Calculations on Sr2SeH2 (#139) with RPA@r2SCAN yield an E_form of -1.30 eV atom⁻¹.
With r²SCAN, we obtain for MgPd3Pt6 (P21/m) a DOS at the Fermi level of 1.18 per eV per atom.
With r²SCAN, we obtain for MnSc2Se2S2 (#8) (at 600 kelvin) a lattice thermal conductivity (kL) of 1.4 W/m·K, an isotopically pure lattice thermal conductivity of 1.4 W/m·K, a lattice thermal conductivity at a crystallite size of 100 nm of 1.2 W/m·K, a thermal diffusivity due to phonons of 0.74 mm²/s, a volumetric heat capacity at constant volume of 1.88 MJ/(m³ K) and a heat-capacity-weighted anharmonic phonon linewidth as a percentage of frequency of 5.5.
Calculations on barium manganese oxide (Ba2MnO3) (#15) with r²SCAN yield a Néel transition temperature of 70 K, a mean-field critical temperature of 567 K, a Curie-Weiss temperature θCW of -580 K, a width of the magnon spectrum of 59 meV and a maximum spin wave speed c_max of 26 km s⁻¹.